First-principles data

a-Zn0.54In0.22Sn0.19Ga0.05O1.325 by r2SCAN+rVV10 (remark: a learned potential made the glass; this method failed its lab check; its conductivities tend to be low) -> Allen-Feldman thermal conductivity (600 K) 0.890 W/(m K)
tetragonal Ag2MgGeO4 [I-4], O-site N, assuming phase equilibrium with the bulk decomposition products by r2SCAN with HSE06 band edges -> formation energy with Fermi level at valence band top (charge +1) 4.07 eV, formation energy with Fermi level at valence band top (charge 0) 4.78 eV, formation energy with Fermi level at valence band top (charge -1) 6.63 eV
monoclinic ZnInCd3 [Cm], fixed ZnInGa3 cell by PBEsol -> density of states within about 0.2 eV of the Fermi level 0.402 states/eV per atom
monoclinic Zn3CoTe5 [P2_1] by r2SCAN+rVV10 -> largest atomic moment 2.27 μB, magnetisation 0.01 T, size of the spin polarisation at Fermi level 92 %, lead of parallel spins over the best other order -62 meV per magnetic atom
rhombohedral KBiTe2 [R-3m] by PBEsol (remark: without LO-TO splitting) -> highest zone-center phonon 130 cm⁻¹
a-N0.54Si0.46 (density 2.964 g/cm³) by r²SCAN (remark: a learned potential made the glass) -> static dielectric constant 8.682
Chinese purple (BaCuSi2O6) [I4_1/acd] by HSE06 -> sizes of the largest moments within atomic spheres (Cu) 0.74 μB
Sc4Sb2AsTe [P2/m] by r²SCAN -> formation energy -1.29 eV per atom
film of Ca(110) on BaSiN2(010) by r2SCAN+rVV10 (remark: this method failed a lab check: work of separation) -> work of separation 0.674 J/m²
Y2Zn7Al [P-4m2], (112) surface by r²SCAN -> adsorption energy of whole NH3 in r2SCAN -1.13 eV
monoclinic Na2Te2O5 [C2/c] by r²SCAN -> elastic constant (C11) 95.3 GPa, elastic constant (C12) 20.5 GPa, elastic constant (C13) 20.4 GPa, elastic constant (C22) 52.3 GPa, elastic constant (C23) 23.7 GPa, elastic constant (C33) 47.7 GPa
tetragonal Tl2NiBr5 [I4mm] by PBE0 (remark: doubtful: the step to a band edge, which was taken from another method's bands, may not hold here) -> theoretical band gap 1.47 eV
monoclinic Ca2CeThN4 [P2/m] by HSE06 -> theoretical band gap 2.20 eV
trigonal Co2Cu7 [P-31m], fixed Co2Pt7 cell by PBEsol -> mean distance to the nearest neighbour 2.685 Å, mean distance from the Cu site to its 12 nearest neighbours 2.723 Å
rhombohedral BiScTe3 [R3m] by GW (G₀W₀@r2SCAN) -> theoretical band gap 1.45 eV
orthorhombic KNa2FeO3 [Pnma] by r²SCAN -> bulk modulus 60 GPa
monoclinic Zn4V2O9 [P2_1], vanadium-site Mo, Wyckoff site 2a, x = 0.04, y = 0.7, z = 0.56 by r2SCAN with HSE06 band edges (remark: further charges may be stable) -> emission width at 300 K (hole capture at charge 0) 0.62 eV
hexagonal KBaLaF6 [P-6] by r2SCAN + spin-orbit coupling -> r2SCAN gap with the coupling 7.22 eV
tetragonal VPdNi2Ge2 [P4mm] by LDA (remark: doubtful: it includes the strain energy of another functional's geometry) -> formation energy -0.35 eV per atom
orthorhombic TaMoN2 [Pmm2] by PET-MAD-S 1.6 (machine-learned potential) (remark: without LO-TO splitting) -> highest zone-center phonon 560 cm⁻¹
trigonal Nb2VTe4Se2 [P3m1] by r2SCAN+rVV10 -> field gradient Vzz (V) -7.62 ×10²¹ V/m², field gradient's asymmetry (V) 0.00, quadrupole coupling size (V) 9.58 MHz, highest NQR line (V) 2.05 MHz
orthorhombic SrCaSi [Pnma] by r²SCAN -> density 2.85 g/cm³, energy above competing phases -20 meV/atom, cohesive energy 3.40 eV/atom
orthorhombic La2Ge3 [Immm] by r²SCAN -> states at the Fermi level per eV per atom of its element (La 5d) 0.38, states at the Fermi level per eV per atom of its element (La 4f) 0.047, states at the Fermi level per eV per atom of its element (Ge 4s) 0.029, states at the Fermi level per eV per atom of its element (Ge 4p) 0.19
MnP-type IrSi [Pnma] by vdW-DF-cx -> density of states within about 0.4 eV of the Fermi level 0.428 states/eV per atom